With HSE06+D3(BJ), we obtain for Al4Ga4TeSe7 (space group No. 156) a volume of the unit cell of 389.0 Å³, a number of atoms in the cell of 16 and a volume per atom of 24.31 Å³.
With r²SCAN, we obtain for Nb2ScHoC4 (space group No. 74) a volume of the unit cell of 398.4 Å³ and a number of atoms in the cell of 32.
With r²SCAN, we obtain for Nb3Mo2Ru (space group P4/mmm) a volume of the unit cell (Z = 1) of 98.45 Å³.
With r²SCAN, we obtain for Al2Zn3Te6 (space group No. 146) a volume of the unit cell (hexagonal axes, Z = 3) of 1003 Å³.
Calculations on TaTi3N (space group No. 221) with MS0 yield a volume of the unit cell of 72.16 Å³ and a number of formula units Z of 1.
With PET-OMat-S (machine-learned potential), we obtain for Pt3PdSi4 (space group No. 6) a volume of the unit cell (Z = 1) of 122.1 Å³ and a volume per atom of 15.26 Å³.
With PET-OMat-S (machine-learned potential), we obtain for FeTiCa2O6 (space group No. 123) a volume of the unit cell of 115.3 Å³ and a number of formula units Z of 1.
With r2SCAN+rVV10, we obtain for NdSbTe (space group P4/nmm) a volume of the unit cell (6 atoms) of 178.9 Å³ and a volume per atom of 29.81 Å³.
Calculations on BiTaO4 (space group P-4m2) with SevenNet-0 (machine-learned potential) yield a volume of the unit cell (6 atoms) of 75.86 Å³.
With r²SCAN, we obtain for RuLa3 (space group No. 62) a volume of the unit cell of 498.4 Å³ and a number of formula units Z of 4.
Calculations on Sr2CuVO3S (space group P4/nmm) with r²SCAN yield a volume of the unit cell (Z = 2) of 235.7 Å³.
Calculations on BiYLa2Te2 (space group No. 5) with r2SCAN+SOC yield a volume of the unit cell (12 atoms) of 400.9 Å³.
With r2SCAN+rVV10, we obtain for NdPrTl2S4 (space group No. 10) a volume of the unit cell (Z = 1) of 223.0 Å³ and a volume per atom of 27.87 Å³.
With GGA-PBEsol, we obtain for Al3Co2 (space group No. 139) a volume of the unit cell (Z = 2) of 121.1 Å³.
Calculations on Al6Cu2IrPt (space group No. 156) with MACE-MPA-0 (machine-learned potential) yield a volume of the unit cell (10 atoms) of 154.6 Å³.
With MACE-MPA-0+D3(BJ) (machine-learned potential), we obtain for kesterite Cu2ZnGeS4 (space group I-4) a volume of the unit cell of 293.7 Å³ and a number of formula units Z of 2.
With r²SCAN, we obtain for WAlInSe6 (space group No. 163) a volume of the unit cell of 422.4 Å³ and a number of formula units Z of 2.
Calculations on In3OBr (space group R3m) with r²SCAN yield a volume of the unit cell (hexagonal axes) of 427.5 Å³ and a number of atoms in the cell of 15.
Calculations on Ag3Pt4Zn (space group I4/mmm) with optPBE-vdW yield a volume of the unit cell (Z = 2) of 261.2 Å³.
With WC, we obtain for Ba2LaBiO6 (space group R-3) a volume of the unit cell (hexagonal axes) of 513.2 Å³ and a number of formula units Z of 3.
With GGA-PBEsol, we obtain for Cu4Co4YLaAs4 (space group No. 6) a volume of the unit cell of 202.1 Å³, a number of formula units Z of 1 and a volume per atom of 14.43 Å³.
With vdW-DF, we obtain for SnMg3S4 (space group No. 123) a volume of the unit cell of 169.3 Å³, a number of formula units Z of 1 and a volume per atom of 21.17 Å³.
Calculations on RhAgIO6 (space group No. 163) with r²SCAN yield a volume of the unit cell (Z = 2) of 227.5 Å³ and a volume per atom of 12.64 Å³.
With r²SCAN, we obtain for Pd2F5 (space group No. 20) a volume of the unit cell (28 atoms) of 367.1 Å³.